Computed values

* C16H12Cl2OS (space group P2_1): r2SCAN+rVV10 hole eff. mass (b direction) 1.8 mₑ, mh* along c 2.0 mₑ
* Na2Ag2TiS4 (space group I-42m): r2SCAN+rVV10 in-plane (ab) hole effective mass 0.58 mₑ
* NbOICl2 (space group C2): r2SCAN+rVV10 hole eff. mass (b direction) 1.1 mₑ, effective mass of holes at 17° to the bc-plane normal 5.0 mₑ, hole eff. mass (17° from c) 48 mₑ
* Bi3O4Cl (space group P4/mmm): DFT (r2SCAN) in-plane (ab) hole effective mass 2.3 mₑ
* CaLaO(BO3) (space group Pnma): DFT (r2SCAN) mh* along c 1.1 mₑ, effective hole mass parallel to a 2.1 mₑ, hole eff. mass (b direction) 5.2 mₑ
* C6H6N6O3 (space group P21/m): r2SCAN+rVV10 effective hole mass parallel to a 2.1 mₑ, hole eff. mass (b direction) 2.5 mₑ
* C2H11N2O4P (space group P2_1/c): r2SCAN+rVV10 mh* at 2° from [10−1] 40 mₑ
* NiSbO2I (space group P2_1/m): r2SCAN+U+rVV10 hole eff. mass (b direction) 0.44 mₑ, mh* along c 2.0 mₑ
* CaLa2CoO6 (space group P-1): r2SCAN+U effective mass of holes at 17° to the b-axis 2.3 mₑ, effective mass of holes at 18° to the bc-plane normal 4.6 mₑ, mh at 2° to the (001) plane normal 22 mₑ
* RbAu(SO4)2 (space group C2/m): DFT (r2SCAN) hole eff. mass (b direction) 1.7 mₑ, effective mass of holes at 12° to the bc-plane normal 27 mₑ
* Cs2KLaCl6 (space group P2_1/c): r2SCAN+rVV10 hole eff. mass (b direction) 14 mₑ, mh at 15° to the (001) plane normal 31 mₑ, hole effective mass mh* at 15° from [100] 36 mₑ
* BaGe2P2 (space group P42mc): DFT (r2SCAN) in-plane (ab) hole effective mass 0.38 mₑ, mh* along c 0.39 mₑ
* C30H20Cu4N2O16 (space group P-1): r2SCAN+rVV10 effective mass of holes at 11° to the bc-plane normal 40 mₑ
* C12H13B2N (space group P-1): r2SCAN+rVV10 effective mass of holes at 6° to the bc-plane normal 2.1 mₑ, mh* at 5° from [01−1] 5.1 mₑ, mh* at 8° from [011] 38 mₑ
* YAlH6 (space group R-3m): DFT (r2SCAN) in-plane (ab) hole effective mass 0.93 mₑ, mh* along c 0.31 mₑ
* Cs2RbNpO5 (space group Immm): DFT (r2SCAN) mh* along c 1.6 mₑ, effective hole mass parallel to a 3.2 mₑ, hole eff. mass (b direction) 8.2 mₑ